DFT results

CdMgSSe [P3m1] | r2SCAN meta-GGA | conventional cell volume (12 atoms) 309.5 Å³
Ga₂PAs [P3m1] | PET-OMat-S+D3(BJ) (machine-learned potential) | conventional cell volume (4 atoms) 86.11 Å³
TiTc₂O₆ [P3̄1m] | r2SCAN+U | conventional cell volume (Z = 1) 94.50 Å³
MoTi2Al [Fm-3m] | DFT-LDA | conventional cell volume (Z = 4) 242.0 Å³
rock-salt BaTe [Fm3̄m] | PBEsol0 | conventional cell volume 335.3 Å³ | number of atoms in the cell 8 | volume per atom 41.92 Å³
CuAu-I-type Ga₂AsSb | DFT (PBE) | conventional cell volume 106.9 Å³ | number of formula units Z 1
NbMo₄ [Fmmm] | DFT (PBE) | conventional cell volume 324.0 Å³ | number of atoms in the cell 20 | volume per atom 16.20 Å³
La₄Cs₄Se₃STe₄ [R3m] | PET-OMAD-S (machine-learned potential) | conventional cell volume (hexagonal axes) 1806 Å³ | number of atoms in the cell 48 | volume per atom 37.62 Å³
AcCoO3 [Imma] | r2SCAN+U | conventional cell volume 241.4 Å³ | number of atoms in the cell 20
MoVC₂ [R3̄m] | DFT (PBEsol) | conventional cell volume (hexagonal axes) 113.6 Å³ | number of formula units Z 3
NbMoV₈Si₆ [I4̄2m] | vdW-DF2 | conventional cell volume (Z = 2) 462.1 Å³
Te₃SeO₈ [Ama2] | r2SCAN+D4 | conventional cell volume (Z = 4) 755.0 Å³
TbFeO3 [Pnma] | DFT-LDA | conventional cell volume 197.4 Å³ | number of formula units Z 4
HfTaAg [P4/nmm] | LAK | conventional cell volume (6 atoms) 119.5 Å³
LaPtThN₃ [Imm2] | r2SCAN meta-GGA | conventional cell volume (12 atoms) 184.4 Å³
Pd₅In₃ [Pbam] | PET-OMat-S (machine-learned potential) | conventional cell volume (Z = 2) 275.8 Å³